DFT results

formula & space group & functional & volume [Å³/atom] \\
\hline
hafnium tantalum tin selenide (HfTa$_2$SnSe$_8$) & P2/m, no. 10 & r²SCAN+rVV10 & 25 \\